Calculated properties

Calculations on In3Ga2Al2As7 (I-4m2) with LDA yield a unit cell volume (Z = 2) of 684.8 Å³.
With PET-OMat-S (machine-learned potential), we obtain for monoclinic Si4GeSn3 (P2) a cell volume of 209.5 Å³ and a number of formula units Z of 1.
Calculations on orthorhombic cesium bromodiiodide (Pnma) with PET-MAD-S 1.6 (machine-learned potential) yield a volume of the unit cell of 717.2 Å³, a number of formula units Z of 4 and a volume per atom of 44.82 Å³.
With PBE+D3, we obtain for smithsonite (zinc carbonate) (R-3c) a volume of the unit cell (hexagonal axes, 30 atoms) of 290.7 Å³ and a volume per atom of 9.689 Å³.
Calculations on cubic aluminum (Fm-3m) with PET-OMAD-S (machine-learned potential) yield a unit cell volume of 64.72 Å³, a number of atoms in the cell of 4 and a volume per atom of 16.18 Å³.
With r2SCAN, we obtain for monoclinic Pt3CoW2Ti2Si8 (C2/m) a unit cell volume (32 atoms) of 458.8 Å³.
Calculations on trigonal Hg2MgPAs (P3m1) with TPSS yield a volume of the conventional unit cell of 110.4 Å³, a number of atoms in the cell of 5 and a volume per atom of 22.08 Å³.
Calculations on orthorhombic Ga5Sb3Se3 (Pmm2) with r²SCAN+SOC yield a cell volume V of 309.3 Å³ and a number of atoms in the cell of 11.
Calculations on CuHg2GaTe3S (Cm) with LDA yield a unit cell volume (Z = 2) of 440.5 Å³.
Calculations on trigonal Bi2PbO6 (P-31m) with r2SCAN yield a unit cell volume (9 atoms) of 144.7 Å³.
With r²SCAN+rVV10, we obtain for triclinic AlAu6P3 (P-1) a unit cell volume (Z = 2) of 368.4 Å³ and a volume per atom of 18.42 Å³.
Calculations on IrRu7 (Fm-3m) with PET-MAD-S 1.6 (machine-learned potential) yield a unit cell volume of 437.4 Å³ and a number of atoms in the cell of 32.
With PBEsol, we obtain for orthorhombic NbLi3S2Te2 (Cmm2) a unit-cell volume (Z = 2) of 412.5 Å³.
With r²SCAN+rVV10, we obtain for K3VS4 (Pnma) a cell volume (32 atoms) of 861.4 Å³.
Calculations on SnSi3C2Ge2 (Cm) with MACE-MPA-0 (machine-learned potential) yield a unit cell volume of 259.0 Å³ and a number of formula units Z of 2.
With LAK, we obtain for monoclinic Zn2Sr3P4 (C2/m) a volume of the unit cell of 423.5 Å³, a number of atoms in the cell of 18 and a volume per atom of 23.53 Å³.
With PBE0, we obtain for trigonal Al3InSbAs3 (P3m1) a unit-cell volume (8 atoms) of 205.7 Å³.
With r2SCAN, we obtain for triclinic W2Ta3Li8Sb5O30 (P1) a volume of the unit cell (Z = 1) of 514.1 Å³.
Calculations on SrH2 (Fm-3m) with r2SCAN yield a unit cell volume of 201.4 Å³ and a number of formula units Z of 4.
With SCAN, we obtain for CaHfIrAl (F-43m) a unit cell volume (Z = 4) of 279.3 Å³ and a volume per atom of 17.45 Å³.
With PET-OMat-S (machine-learned potential), we obtain for rhombohedral Y3Au3Se4S2 (R3) a unit cell volume (hexagonal axes, Z = 3) of 961.6 Å³.
Calculations on BAs (P63/mmc) with vdW-DF yield a unit cell volume (Z = 2) of 82.75 Å³ and a volume per atom of 20.69 Å³.
With r2SCAN, we obtain for monoclinic VNbO5 (P21/c) a cell volume (Z = 8) of 910.6 Å³ and a volume per atom of 16.26 Å³.
With r²SCAN+rVV10, we obtain for FeTaSe3 (P21/m) a cell volume V (10 atoms) of 218.7 Å³.
With r²SCAN+rVV10, we obtain for tetragonal CoCa2O2Cl2 (I4/mmm) a volume of the conventional unit cell (14 atoms) of 220.8 Å³ and a volume per atom of 15.77 Å³.
With HSE06, we obtain for rhombohedral ScKO2 (R-3m) a volume of the unit cell (hexagonal axes) of 163.9 Å³ and a number of formula units Z of 3.
Calculations on hexagonal LaCmAu2 (P63/mmc) with r2SCAN yield a volume of the conventional unit cell (8 atoms) of 230.8 Å³ and a volume per atom of 28.85 Å³.
Calculations on U4Se3S5 (Pm) with r2SCAN yield a unit cell volume of 263.8 Å³ and a number of formula units Z of 1.
Calculations on Mn2Sc Laves phase with r2SCAN yield a unit-cell volume (12 atoms) of 200.8 Å³.
Calculations on orthorhombic Ir3CoTi4 (Cmmm) with PBEsol yield a volume of the conventional unit cell (16 atoms) of 227.6 Å³ and a volume per atom of 14.22 Å³.
Calculations on monoclinic niobium oxide diiodide (C2) with PBE yield a unit-cell volume (Z = 4) of 506.7 Å³.
With r2SCAN, we obtain for TaTc (Pm-3m) a cell volume V of 31.88 Å³ and a number of formula units Z of 1.